SrIn8 [I4/mmm, No. 139] / r²SCAN / conventional cell volume (18 atoms) 493.6 Å³
AuAgIn [P4/nmm] / r²SCAN / volume of the conventional unit cell 115.7 Å³ / number of atoms in the cell 6
MoI2 [Cmce, No. 64] / GGA-PBE (remark: it relaxed far from the starting structure) / volume of the unit cell (72 atoms) 2896 Å³
RbAlI4O12 [C2] / GGA-PBEsol / cell volume 578.0 Å³ / number of atoms in the cell 36
β-YF3-type SmF3 / r²SCAN / volume of the conventional unit cell (16 atoms) 204.3 Å³ / volume per atom 12.77 Å³
PbCdSn2S4 [I4/mmm] / r²SCAN / unit cell volume 384.4 Å³ / number of atoms in the cell 16
TiPdPtAu [I-4m2] / HSE / cell volume V (Z = 2) 123.1 Å³
Sn6SiS6O2 [Imm2, No. 44] / rVV10 / volume of the unit cell 774.8 Å³ / number of atoms in the cell 30
LiGe2N3 [Cmc21] / r2SCAN+rVV10 / unit cell volume (72 atoms) 784.1 Å³
Y4Sb3O [C2/m, No. 12] / r²SCAN / conventional cell volume 417.1 Å³ / number of atoms in the cell 16 / volume per atom 26.07 Å³
cotunnite HfO2 [Pnma, No. 62] / r²SCAN / cell volume 118.9 Å³ / number of formula units Z 4
SrLa2Se2F4 [I4/mmm, No. 139] / HSE / unit cell volume 344.6 Å³ / number of atoms in the cell 18